First-principles data

1. Bi4Cu3O14V2 (P-1): r2SCAN meta-GGA E_above_hull 0.0 meV per atom, E_coh per atom 4.63 eV per atom, crystallographic density Dx 7.27 g/cm3, SOC-corrected formation energy -1.512 eV per atom
2. B3Mn7 (P6_3mc): r2SCAN meta-GGA plasma energy 1.74 eV, r.m.s. Fermi speed 1.50 ×10⁵ m/s, ρλ 27.0 ×10⁻¹⁶ Ω m², smallest intraband plasma frequency 1.49 eV, highest plasma frequency ωp in any direction 2.16 eV, resistivity–mean free path product along the best axis 17.9 ×10⁻¹⁶ Ω m²